{"formula": "BaCu(PO4)F", "sg": "P2_12_12_1", "xc": "DFT-r2SCAN", "square root of the per-axis mean-square displacement (MSD) of Ba at 298 K [Å]": 0.095, "square root of the per-axis mean-square displacement (MSD) of Cu at 298 K [Å]": 0.084, "square root of the per-axis mean-square displacement (MSD) of P at 298 K [Å]": 0.074, "square root of the per-axis mean-square displacement (MSD) of O at 298 K [Å]": 0.102, "square root of the per-axis mean-square displacement (MSD) of F at 298 K [Å]": 0.110}
{"formula": "HfCu3Se4", "sg": "P-43m", "xc": "r2SCAN+SOC", "ΔE_f [eV per atom]": -0.6}